Computed values

At the r2SCAN with HSE06 band edges level, oxygen on the antimony site (O_{Sb}) in half-Heusler YPdSb (F-43m) shows a unpaired electrons (charge 0) of 1 and a unpaired electrons (charge -1) of 0.00.
According to r2SCAN with HSE06 band edges, lithium on the zinc site (Li_{Zn}) in Ag2Zn3F8 (C2/m) (Wyckoff site 2a, x = 0, y = 0, z = 0) (remark: further charges may be stable; Its formation energy is below zero at every Fermi level, so either the crystal takes up this defect in bulk, or a competing phase that would limit it isn't listed) has a unpaired electrons (charge 0) of 1 and a unpaired electrons (charge -1) of 0.00.